formula; symmetry; theory; result
TaS2; P21/m, No. 11; DFT (r2SCAN); "spin polarisation of the current, negative for the minority spin 0.00 %; lowest plasma frequency of any direction 1.26 eV; highest plasma frequency of any direction 3.10 eV; resistivity times mean free path 38.3 10⁻¹⁶ Ω m²; resistivity times mean free path, along the best axis 21.4 10⁻¹⁶ Ω m²; resistivity times mean free path, along the worst axis 92.1 10⁻¹⁶ Ω m²"
HfSe; P-6m2, No. 187; r²SCAN+rVV10; "spin polarisation of the current, negative for the minority spin 0.00 %; root-mean-square Fermi velocity 3.28 10⁵ m/s; lowest plasma frequency of any direction 0.86 eV; resistivity times mean free path 218.0 10⁻¹⁶ Ω m²; resistivity times mean free path, along the best axis 186.4 10⁻¹⁶ Ω m²; resistivity times mean free path, along the worst axis 238.3 10⁻¹⁶ Ω m²"